crystal & symmetry & functional & remark & result & experimental value \\
\hline
SrAs2S6 & P-31m & HSE06 & - & ρ$_{calc}$ 3.394 g/cm^3; mean nearest-neighbour distance 2.413 Å; lattice parameter a 6.058 Å; unit-cell parameter c 6.616 Å; average bond length from As to its 6 closest atoms 2.338 Å & - \\
NiHf$_2$GeTe$_5$ & R3m, rhombohedral & r²SCAN+rVV10 & - & ρ$_{calc}$ 7.89 g/cm^3; energy above the lowest-energy combination of other phases 78 meV atom⁻¹; cohesive energy per atom 4.52 eV atom⁻¹; DOS(E$_F$) 0.41 per eV per atom & - \\
Hf$_2$CN & I4$_1$/amd, tetragonal & r2SCAN & - & ρ$_{calc}$ 13.21 g/cm^3; energy above the lowest-energy combination of other phases -13 meV atom⁻¹; cohesive energy per atom 7.90 eV atom⁻¹; DOS(E$_F$) 0.20 per eV per atom & - \\
Sc$_3$GeS$_2$ & P$\bar{3}$m1, trigonal & r2SCAN & - & ρ$_{calc}$ 3.97 g/cm^3; energy above the lowest-energy combination of other phases 47 meV atom⁻¹; DOS(E$_F$) 0.33 per eV per atom & - \\
amorphous As24Ga14Sb14Se48 & - & r²SCAN+rVV10 & a learned potential made the glass & density d 4.88 g/cm^3 & - \\
CdAl$_2$SiAs$_4$ & I$\bar{4}$, tetragonal & r2SCAN & - & ρ$_{calc}$ 4.39 g/cm^3; cohesive energy per atom 3.43 eV atom⁻¹ & - \\
non-crystalline Si–B–O–N (32.1 at.% Si, 7.5 at.% B, 30.2 at.% O and 30.2 at.% N) & - & r²SCAN+rVV10 & a learned potential made the glass & volumetric mass density 2.482 g/cm^3; tensile modulus 124.848 GPa; mean cation coordination number 3.774; average distance between bonded atoms 1.651 Å; formation energy -1.841 eV atom⁻¹ & - \\
amorphous Ti53Zr47 & - & r2SCAN & a learned potential made the glass; some cells are partly ordered & density d 5.63 g/cm^3 & - \\
Ca$_3$FeAlZr$_2$SiO$_{12}$ & I$\bar{4}$2d, tetragonal & r²SCAN+U & - & ρ$_{calc}$ 4.08 g/cm^3; energy above the lowest-energy combination of other phases -9 meV atom⁻¹ & - \\
TlAsO3 & R-3 & r2SCAN & - & ρ$_{calc}$ 6.46 g/cm^3; energy above the lowest-energy combination of other phases -31 meV atom⁻¹; cohesive energy per atom 3.95 eV atom⁻¹ & - \\
CoGa$_2$IrO$_8$ & Cmmm, orthorhombic & r²SCAN+U & - & ρ$_{calc}$ 7.27 g/cm^3 & - \\
Tl$_3$Ca$_4$O$_9$ & C2/m, monoclinic & r²SCAN+rVV10 & - & ρ$_{calc}$ 6.91 g/cm^3; energy above the lowest-energy combination of other phases 51 meV atom⁻¹; cohesive energy per atom 4.61 eV atom⁻¹; DOS(E$_F$) 0.26 per eV per atom & - \\
non-crystalline Al–Hf–Ti–O (16.6 at.% Al, 9.7 at.% Hf, 9.7 at.% Ti and 63.9 at.% O) & - & r²SCAN+rVV10 & a learned potential made the glass & volumetric mass density 5.379 g/cm^3; tensile modulus 142.041 GPa; mean cation coordination number 5.401; average distance between bonded atoms 1.945 Å; formation energy -3.387 eV atom⁻¹ & - \\
Al2Ti2O7 & C2/c & r2SCAN & - & ρ$_{calc}$ 3.349 g/cm^3; mean nearest-neighbour distance 1.786 Å; lattice parameter a 6.715 Å; lattice parameter b 7.955 Å; unit-cell parameter c 10.26 Å; conventional unit cell angle β 108.8 deg & - \\
Ti$_8$TaNb$_2$ & C2/m, monoclinic & r2SCAN & - & ρ$_{calc}$ 6.45 g/cm^3 & - \\
AuSb$_2$ & Pnnm, orthorhombic & r2SCAN & - & ρ$_{calc}$ 9.187 g/cm^3; mean nearest-neighbour distance 2.777 Å; lattice parameter a 5.452 Å; lattice parameter b 6.763 Å; unit-cell parameter c 4.319 Å; Au-site bond length averaged over the 6 nearest neighbours 2.793 Å & AuSb2 (aurostibite, Pa-3): density 9.91 g/cm³ (from X-ray cell) \\